{"formula": "(100) AlRh3 surface", "sg": "I4/mmm, no. 139", "case": "thickness t = 3.8 Å", "xc": "BEEF-vdW", "density of states within about 0.2 eV of the Fermi level [states/eV per atom]": 1.612}
{"formula": "CrV4", "sg": "R-3m, no. 166", "case": "at 12 gigapascals", "xc": "r2SCAN", "density of states within about 0.2 eV of the Fermi level [states/eV per atom]": 1.252}
{"formula": "Ni3P (trinickel phosphide)", "sg": "Cmcm, no. 63", "case": "(001)-oriented surface, thickness t = 16.4 Å", "xc": "HSE06", "density of states within about 0.2 eV of the Fermi level [states/eV per atom]": 0.350}
{"formula": "HfLa4As5", "sg": "I4, no. 79", "xc": "HSE06", "density of states within about 0.2 eV of the Fermi level [states/eV per atom]": 0.186}
{"formula": "Mn3IrN", "sg": "Pm-3m", "xc": "r2SCAN-L", "remark": "not the ground state; doubtful", "density of states within about 0.2 eV of the Fermi level [states/eV per atom]": 1.295}
{"formula": "USbS", "sg": "P4/nmm, no. 129", "xc": "PBEsol", "density of states within about 0.2 eV of the Fermi level [states/eV per atom]": 1.861, "spin polarisation near the Fermi level [%]": 80.53, "largest spin moment on one atom [μB]": 2.074}
{"formula": "AlTi2", "sg": "P63/mmc, no. 194", "case": "fixed Ti2Sn cell", "xc": "MS2", "density of states within about 0.2 eV of the Fermi level [states/eV per atom]": 1.233}
{"formula": "Al3ZnTi2", "sg": "Cmmm, no. 65", "xc": "HSE06", "density of states within about 0.2 eV of the Fermi level [states/eV per atom]": 0.340}